Computed values

cassiterite (tin(IV) oxide), pair made of a Nb dopant on a Sn site and a Ga dopant on a Sn site by r2SCAN => lowest energy found relative to the nearest pair (charge 0, 4.76 Å apart) 0.26 eV
monoclinic hafnium(IV) oxide, pair made of a N dopant on an O site and a Mg dopant on a Hf site by r2SCAN => lowest energy found relative to the nearest pair (charge -3, 3.84 Å apart) -0.41 eV, lowest energy found relative to the nearest pair (charge -3, 4.02 Å apart) -0.34 eV, lowest energy found relative to the nearest pair (charge -3, 4.24 Å apart) -0.41 eV, lowest energy found relative to the nearest pair (charge -3, 4.36 Å apart) -0.44 eV, lowest energy found relative to the nearest pair (charge -3, 4.45 Å apart) -0.38 eV, lowest energy found relative to the nearest pair (charge -3, 4.49 Å apart) -0.31 eV
2H-MoS2 [P63/mmc], Se on S's site next to a vacancy of Mo by r2SCAN => lowest energy found relative to the nearest pair (charge 0, 3.98 Å apart) 0.17 eV, lowest energy found relative to the nearest pair (charge 0, 4.61 Å apart) 0.19 eV, lowest energy found relative to the nearest pair (charge 0, 5.08 Å apart) 0.20 eV
rock-salt magnesium monoxide, pair made of a Sc dopant on a Mg site and a F dopant on an O site by r2SCAN => lowest energy found relative to the nearest pair (charge +2, 3.64 Å apart) -0.35 eV, lowest energy found relative to the nearest pair (charge +2, 4.7 Å apart) -0.39 eV
bixbyite diindium trioxide [Ia-3, cubic], pair made of a Si dopant on an In site and a Mo dopant on an In site by r2SCAN => lowest energy found relative to the nearest pair (charge +4, 5.08 Å apart) 0.59 eV, lowest energy found relative to the nearest pair (charge +4, 5.13 Å apart) 0.52 eV
diamond-cubic germanium [Fd-3m, cubic], pair made of Sn on a lattice site and In on a lattice site by r2SCAN => lowest energy found relative to the nearest pair (charge -1, 4.01 Å apart) -0.16 eV, lowest energy found relative to the nearest pair (charge -1, 4.71 Å apart) -0.20 eV, lowest energy found relative to the nearest pair (charge -1, 5.68 Å apart) -0.18 eV
zinc-blende gallium monoarsenide [F-43m, cubic], pair made of a S dopant on an As site and a B dopant on a Ga site by r2SCAN => lowest energy found relative to the nearest pair (charge +1, 4.7 Å apart) -0.36 eV
α-gallium mononitride, pair made of a Si dopant on a Ga site and a C dopant on a Ga site by r2SCAN => lowest energy found relative to the nearest pair (charge +2, 4.5 Å apart) 0.27 eV
zirconium(IV) silicate [I4<sub>1</sub>/amd, tetragonal], pair made of a P dopant on a Si site and a N dopant on an O site by r2SCAN => lowest energy found relative to the nearest pair (charge 0, 3.32 Å apart) 0.72 eV, lowest energy found relative to the nearest pair (charge 0, 3.56 Å apart) 0.76 eV, lowest energy found relative to the nearest pair (charge 0, 4.01 Å apart) 0.65 eV, lowest energy found relative to the nearest pair (charge 0, 4.36 Å apart) 0.75 eV